According to PBEsol, CrRh3 (I4/mmm) has a cell volume of 104.5 Å³ and a number of atoms in the cell of 8.
At the PBEsol level, ZnAg (I4_1/amd) shows a cell volume (8 atoms) of 121.9 Å³.
According to SevenNet-l3i5 (machine-learned potential), Hf3Ti5N8 (Pmmm) has a cell volume of 168.3 Å³ and a number of formula units Z of 1.
At the r²SCAN+rVV10 level, Lu2IrH2 (I4/mmm) shows a cell volume of 134.6 Å³ and a number of formula units Z of 2.
At the PBEsol level, ScGaZnO4 (R3m) shows a cell volume (hexagonal axes) of 236.8 Å³, a number of formula units Z of 3 and a volume per atom of 11.27 Å³.
At the r²SCAN level, SrBi2TiO6 (R3) shows a cell volume (hexagonal axes) of 447.7 Å³, a number of atoms in the cell of 30 and a volume per atom of 14.92 Å³.
According to PBEsol, HfPb2Si3N8 (C2) has a cell volume (28 atoms) of 351.0 Å³.
According to PBEsol, Mo2RhPt (Cmmm) has a cell volume of 116.8 Å³ and a number of formula units Z of 2.
According to PET-MAD-S 1.6 (machine-learned potential), CdMg4S4Se (R3m) has a cell volume (hexagonal axes) of 716.3 Å³ and a number of formula units Z of 3.
At the r²SCAN level, Nb2Ti2CN3 (Pm) shows a cell volume (Z = 1) of 84.05 Å³.
At the r²SCAN level, Cd2SeS (Cmmm) shows a cell volume of 456.2 Å³ and a number of formula units Z of 4.
At the r²SCAN+rVV10 level, La2NiSnS6 (P-1) shows a cell volume (Z = 4) of 822.4 Å³.